Compound  Space group  Case  Functional  Result
AuLaS  No. 166  -  r²SCAN+rVV10  energy above hull 134 meV/atom; cohesive energy 5.32 eV/atom; states at Fermi level 0.33 per eV per atom; unenhanced Sommerfeld coefficient 2.31 mJ/(mol K²); density 7.97 g/cm³; formation energy with spin-orbit coupling -1.607 eV/atom
WTa18Ge11  No. 5  element: W  a learned potential, harmonic, on a structure that the potential relaxed and DFT didn't  ratio of the lowest phonon gap's upper edge to its lower (1 if there is no gap) by a learned potential 1.09; zero-point energy by a learned potential 29.9 meV per atom; vibrational entropy at 298 K by a learned potential 1047 J/(mol K); mean frequency of W's vibrations by a learned potential 115 cm⁻¹; root-mean-square displacement of W along one axis at 298 K by a learned potential 0.120 Å